wurtz-stannite AgCd2GaS4 / DFT (r2SCAN) / one-dimensional √⟨u²⟩ for Cd at 0 K 4.7 pm / one-dimensional √⟨u²⟩ for Cd at room temperature 13.2 pm
Ag2Au3Cu12Zn10 (C2), well-separated dopants / r²SCAN+D4+SOC (remark: doubtful) / average DOS within approximately ±0.4 eV of the Fermi level 0.298 states/eV per atom